Simulation summary

tetragonal ScTiO [No. 129], gap: HSE06, wavelength: 365, period: 100, width: 30, height: 150 by Meep, on PBEsol → wire-grid extinction ratio (ER) at λ = 365 nm 22.6 dB, transmittance of the wire-grid polariser at a wavelength of 365 nm 65 %
alpha-Ta3Ge by Meep, on r2SCAN → wire-grid extinction ratio (ER) at λ = 365 nm 33.4 dB, transmittance of the wire-grid polariser at a wavelength of 365 nm 65 %
orthorhombic YFe4Ge2 [No. 58] by Meep, on r2SCAN → wire-grid extinction ratio (ER) at λ = 365 nm 23.2 dB, transmittance of the wire-grid polariser at a wavelength of 365 nm 65 %
cubic DyMg3 [No. 225] by Meep, on r2SCAN+rVV10 → wire-grid extinction ratio (ER) at λ = 365 nm 25.4 dB, transmittance of the wire-grid polariser at a wavelength of 365 nm 69 %
orthorhombic AgSi2As3 [No. 36] by Meep, on r2SCAN with the gap of HSE06 → wire-grid extinction ratio (ER) at λ = 365 nm 44.2 dB, transmittance of the wire-grid polariser at a wavelength of 365 nm 60 %